r2SCAN+rVV10 run on Sr4Rh [Cmmm] finished: energy above hull = 17 meV/atom, cohesive energy = 2.85 eV/atom, states at Fermi level = 0.62 per eV per atom, unenhanced Sommerfeld coefficient = 7.30 mJ/(mol K²), density = 3.42 g/cm³
r2SCAN run on Mg12Ga6Al [R-3] finished: energy above hull = 88 meV/atom, cohesive energy = 2.22 eV/atom, states at Fermi level = 0.36 per eV per atom, unenhanced Sommerfeld coefficient = 16.1 mJ/(mol K²), density = 3.28 g/cm³
r2SCAN run on K2Mo2O7 [P-1] finished: vibrational entropy (50 K) = 31 J/(mol K), vibrational entropy (100 K) = 90 J/(mol K), vibrational entropy (200 K) = 191 J/(mol K), vibrational entropy (298 K) = 270 J/(mol K), vibrational entropy (600 K) = 432 J/(mol K), vibrational entropy (1000 K) = 564 J/(mol K)
r2SCAN run on Hf2MnIr [P4/mmm] finished: cohesive energy = 6.36 eV/atom, states at Fermi level = 0.23 per eV per atom, unenhanced Sommerfeld coefficient = 2.12 mJ/(mol K²), density = 15.31 g/cm³, formation energy with spin-orbit coupling = -0.603 eV/atom
r2SCAN run on Pd4Pt3P2 [P-1] finished: energy above hull = 38 meV/atom, cohesive energy = 4.85 eV/atom, states at Fermi level = 0.45 per eV per atom, unenhanced Sommerfeld coefficient = 9.54 mJ/(mol K²), density = 12.74 g/cm³, formation energy with spin-orbit coupling = -0.366 eV/atom
r2SCAN run on Zn5GaAl6 [C2/m] finished: energy above hull = 43 meV/atom, cohesive energy = 2.60 eV/atom, states at Fermi level = 0.32 per eV per atom, unenhanced Sommerfeld coefficient = 9.2 mJ/(mol K²), density = 5.00 g/cm³
r2SCAN+U run on Li2NiW2O8 [P-1] finished: vibrational entropy (50 K) = 12 J/(mol K), vibrational entropy (100 K) = 48 J/(mol K), vibrational entropy (200 K) = 140 J/(mol K), vibrational entropy (298 K) = 225 J/(mol K), vibrational entropy (600 K) = 413 J/(mol K), vibrational entropy (1000 K) = 569 J/(mol K)
r2SCAN run on La5RuSn3 [P63/mcm] finished: energy above hull = 67 meV/atom, cohesive energy = 4.69 eV/atom, states at Fermi level = 0.74 per eV per atom, unenhanced Sommerfeld coefficient = 15.57 mJ/(mol K²), density = 6.70 g/cm³, formation energy with spin-orbit coupling = -0.726 eV/atom
r2SCAN run on NaPtIrO6 [P-31c] finished: energy above hull = 66 meV/atom, cohesive energy = 4.24 eV/atom, states at Fermi level = 0.40 per eV per atom, unenhanced Sommerfeld coefficient = 8.55 mJ/(mol K²), density = 7.21 g/cm³, formation energy with spin-orbit coupling = -0.835 eV/atom
r2SCAN, harmonic, at constant volume run on takedaite (Ca3(BO3)2) finished: harmonic heat capacity at 298 K by r2SCAN = 185 J/(mol K); vs measured: heat capacity = 187.8 J/(mol K) (298 K)
r2SCAN+U run on Li4FeO(PO4)2 [C2/m] finished: energy above hull = 69 meV/atom, states at Fermi level = 0.11 per eV per atom, unenhanced Sommerfeld coefficient = 4.3 mJ/(mol K²), density = 2.92 g/cm³
a learned potential, harmonic, on a structure that the potential relaxed and DFT didn't run on Ba3SiO [P63/m] finished: ratio of the lowest phonon gap's upper edge to its lower (1 if there is no gap) by a learned potential = 1.11, zero-point energy by a learned potential = 25.3 meV per atom, vibrational entropy at 298 K by a learned potential = 205.5 J/(mol K)